First-principles data

antiperovskite trisodium oxybromide, gap: HSE06 / the Bethe-Salpeter equation (on r²SCAN's bands, from HSE06's gap) / first optically allowed excitonic transition energy (using the HSE06 bandgap): 2.81 eV
Nb₃Mo₃SnSi (space group No. 146) / r²SCAN / density of states at the Fermi level: 0.38 per eV per atom
RhPS (space group Pca21), (100) surface, ending in PS over Rh / r²SCAN / surface energy: 1.4 J/m²
LiNiAmF6 (space group P-31c) / r²SCAN+U / magnitude of m_s(Ni) with SOC: 1.74 μB / magnitude of m_s(Am) with SOC: 5.25 μB / net spin moment with SOC: 3.85 μB per formula unit